Compound & Space group & Case & Functional & E_vac − E_VBM (semilocal DFT) [eV] & Surface semilocal EA [eV] \\
\hline
Zn2AlO2N & No. 36 & (100) surface plane & r²SCAN & 5.91 & 3.64 \\
BaGeSi3O9 & No. 188 & (11-22) surface plane & r²SCAN & 7.35 & 2.53 \\